Formula & Symmetry & System & Theory & Remark & Result \\
\hline
LaTiO₃ & P6₃/mmc & - & LDA & doubtful & density of states within about 0.2 eV of the Fermi level 0.453 states/eV per atom \\
MoSbBi & I4/mmm & ε_biax = +1.5% in the (001) plane, all other strains zero & N12 & - & density of states within about 0.2 eV of the Fermi level 0.581 states/eV per atom \\
CmPt₂ & Fd3̄m & at 6 GPa & GGA-PBEsol & - & density of states within about 0.2 eV of the Fermi level 0.496 states/eV per atom; largest spin moment on one atom 6.663 μB \\
Pt₃Au & P4/mmm & (110) surface, film 7.9 angstroms in thickness & vdW-DF3-opt1 & - & density of states within about 0.2 eV of the Fermi level 1.398 states/eV per atom \\